According to PBEsol + SOC, LiCaPb in P-6m2 has an electron–phonon coupling constant λ of 0.28, a percentage of the electron-phonon coupling constant λ from the three lowest branches of 26 %, a superconducting T_c of 0.00 K, a T_c (anisotropic) of 0.00 K, a phonon-enhanced Sommerfeld coefficient of 2.9 mJ/(K² mol of formula units) and a sum of the spin-up and spin-down DOS at the Fermi energy of 0.32 per eV per atom.
According to r2SCAN+rVV10, Sr3InN in Pm-3m has a reflectance at 450 nm of 25 %, a reflectance at 550 nm of 24 %, a reflectance at 633 nm of 26 % and a reflectance at 650 nm of 26 %.
According to r²SCAN, the MgIr2Al(2 1 0) surface in Fm-3m, no. 225 has a surface energy γ of 2.5 J/m^2.
According to r2SCAN+rVV10 with HSE06 band edges, Fm-3m LiCl(100) on P-43m Cu3NbSe4(100) has a valence band discontinuity ΔE_v (positive if higher in LiCl) of -3.22 eV and a conduction band discontinuity ΔE_c (positive if higher in LiCl) of 2.52 eV.
According to r2SCAN+U, Ba2V5O8(PO4)4 in Cm, no. 8 has a calculated band gap of 0.4 eV.
According to r2SCAN+rVV10, Sc2PuI6 in C2/m, no. 12 has a density of states effective mass of holes of 1.5 m_0, a VB effective density of states at 300 K of 4.5e+19 per cm³ and a splitting between the top valence band and the next same-spin band of 0.24 eV.
According to r2SCAN shifted to the HSE06 gap, holmium arsenate in I41/amd, no. 141 has a n_∞ of 1.79, an optical dielectric constant of 3.21, a real part of the complex refractive index at 589 nm of 1.81, a zero-frequency electronic birefringence Δn(0) of 0.092, a 589 nm birefringence of 0.095 and a V-number of 59.
At the r²SCAN level, KC3O4N5 in P21/c shows a shear modulus of elasticity of 6.1 GPa, an E-modulus of 15.9 GPa, a Poisson ratio (ν) of 0.31, a crystallographic density D_x of 2.06 g/cm3, a bulk modulus of 11.1 GPa and a universal anisotropic index of 1.9.
At the r2SCAN+rVV10 level, C10H12Cl2CuO6 in C2/c, no. 15 shows a V/N of 10 Å³ per atom.
At the HSE06 + SOC level, free carriers (electrons) in Pt5PbSi in P4/mmm, no. 123 shows a Seebeck coefficient (1e+18 cm⁻³ doping, 300 K) of 0 uV/K, a Seebeck coefficient (1e+19 cm⁻³ doping, 300 K) of 0 uV/K, a Seebeck coefficient (1e+20 cm⁻³ doping, 300 K) of 0 uV/K and a Seebeck coefficient (1e+21 cm⁻³ doping, 300 K) of -3 uV/K.
At the r²SCAN level, the Ag2AlBSe4(1 0 1) surface in I-4, no. 82 (outermost layer Se, subsurface B, from the bulk band edges) shows a surface ionization potential of 5.9 eV.
According to r2SCAN with HSE06 band edges, Nb/CdS(10-10) (remark: this method failed a lab check: a barrier's change between two contacts on one III–V crystal; this method failed a lab check: a barrier's change between two nitrides or other such compounds on Si or Ge) has a barrier height Φ_Bn of 0.05 eV and a barrier height Φ_Bp of 2.12 eV.
According to rVV10, Na3Ca3AsSb2 in P-62m, no. 189 has an E_form of -0.8 eV per atom.
According to r2SCAN+rVV10, glassy Al25.4P10.4O64.2 (remark: a learned potential made the glass) has a harmonic phonon specific heat at 100 K of 0.240 J/g·K, a harmonic phonon specific heat at 150 K of 0.401 J/g·K, a harmonic phonon specific heat at 200 K of 0.543 J/g·K, a harmonic phonon specific heat at 250 K of 0.660 J/g·K, a harmonic phonon specific heat at 300 K of 0.756 J/g·K and a harmonic phonon specific heat at 400 K of 0.895 J/g·K.
At the r²SCAN level, ScAg/AlGaN2(0001) shows an interfacial energy of -0.76 J/m^2.
At the r²SCAN level, BaNi2Al in Pmmn, no. 59 shows an unscreened plasma frequency of 3.42 eV, a Fermi velocity v_F (rms) of 4.81 ×10⁵ m/s, a product of resistivity and mean free path of 21.3 ×10⁻¹⁶ Ω m², a minimum plasma frequency of 1.51 eV, a largest intraband plasma frequency of 4.49 eV and a ρλ along the most favorable axis of 13.3 ×10⁻¹⁶ Ω m².